{"compound": "NiRb2Se2", "space_group": "Immm", "method": "r²SCAN", "unit-cell volume (10 atoms) [Å³]": 281.2, "volume per atom [Å³]": 28.12}
{"compound": "Sn2CdAs2", "space_group": "I4_1/amd", "method": "r²SCAN", "unit-cell volume [Å³]": 600.4, "number of atoms in the cell": 20}
{"compound": "NiPd", "space_group": "R-3m", "method": "SevenNet-l3i5 (machine-learned potential)", "unit-cell volume (hexagonal axes, 6 atoms) [Å³]": 80.55}
{"compound": "CdMg2Ba3O6", "space_group": "C2", "method": "MACE-MPA-0+D3(BJ) (machine-learned potential)", "unit-cell volume (Z = 2) [Å³]": 431.9, "volume per atom [Å³]": 18.00}
{"compound": "GePdNi2Si2", "space_group": "P4mm", "method": "rMS-RPBEl", "unit-cell volume (6 atoms) [Å³]": 80.29}
{"compound": "cubic SrSnO3", "space_group": "Pm-3m", "method": "LAK", "unit-cell volume [Å³]": 67.91, "number of atoms in the cell": 5, "volume per atom [Å³]": 13.58}
{"compound": "PbYH", "space_group": "P-6m2", "method": "r²SCAN", "unit-cell volume (Z = 1) [Å³]": 60.54}
{"compound": "NaLaCuH5", "space_group": "Ama2", "method": "r2SCAN+rVV10", "unit-cell volume [Å³]": 388.5, "number of atoms in the cell": 32}
{"compound": "NbWMn4", "space_group": "P-3m1", "method": "PET-MAD-S 1.6 (machine-learned potential)", "unit-cell volume [Å³]": 149.7, "number of atoms in the cell": 12}
{"compound": "Ag", "space_group": "Fm-3m", "method": "r2SCAN+SOC", "unit-cell volume [Å³]": 69.06, "number of atoms in the cell": 4}
{"compound": "MgCaGe", "space_group": "F-43m", "method": "PET-OMAD-S (machine-learned potential)", "unit-cell volume (Z = 4) [Å³]": 303.1}
{"compound": "BN", "space_group": "F-43m", "method": "GGA-PBE", "unit-cell volume [Å³]": 47.55, "number of atoms in the cell": 8, "volume per atom [Å³]": 5.943}
{"compound": "Zr2PbBaO6", "space_group": "Pmm2", "method": "LDA", "unit-cell volume (Z = 1) [Å³]": 141.9}
{"compound": "C11H15BF2", "space_group": "P-1", "method": "HSE06+D3", "unit-cell volume (Z = 2) [Å³]": 496.5}
{"compound": "Pt3Mg2O8", "space_group": "P6_3mc", "method": "r²SCAN", "unit-cell volume (26 atoms) [Å³]": 295.4}
{"compound": "BiLaRb2Te4", "space_group": "P2/m", "method": "PET-MAD-S 1.6 (machine-learned potential)", "unit-cell volume [Å³]": 319.7, "number of formula units Z": 1}